SrAu4Sn (space group F-43m) by PET-OMAD-S (machine-learned potential) -> volume 20.8 Å³/atom
ordered Mo0.75W0.25O3 (space group P1) by DFT-r2SCAN -> volume 13.2 Å³/atom
Gd2Ti1.5Sn0.5O7 (space group Fd-3m), random alloy by DFT-r2SCAN -> volume 12.2 Å³/atom
NbVO5 (space group Pnma) by DFT-PBEsol -> volume 16.5 Å³/atom
YRu2In2C (space group P4/mmm) by DFT-PBEsol -> volume 17.2 Å³/atom
Ni3Zn (space group P4/mmm) by SCAN+rVV10 -> volume 10.8 Å³/atom
NaZnTeH (space group R-3m) by rev-vdW-DF2 -> volume 21.9 Å³/atom
HfNbF6 (space group P4/mmm), P4/mmm order with 67% unlike pairs by DFT-PBEsol -> volume 17.5 Å³/atom
RuCuZn2 (space group P4/mmm) by DFT-r2SCAN -> volume 12.9 Å³/atom
Sb3As (space group R-3m) by r²SCAN+rVV10 -> volume 26.5 Å³/atom
In2AlP2Sb (space group P3m1) by SCAN+rVV10 -> volume 26.4 Å³/atom
BaMgAl2Si (space group Imm2) by PET-MAD-S 1.6 (machine-learned potential) -> volume 23.6 Å³/atom